Task: estimate the DFT (r2SCAN) result for Co3RhAl4 [P4/mmm].
Answer: zz component of the Rh electric-field-gradient tensor in its principal axis system 1.91 ×10²¹ V/m² and Rh-site field-gradient asymmetry parameter 0.00

Q: What does DFT (r2SCAN) give for a neutral Sr monovacancy in Sr2Ir3O8 [C2/m] (Sr-rich)?
A: The defect formation energy (no ionic relaxation) is 7.36 eV and the total magnetic moment change ΔM is 0.0 μB.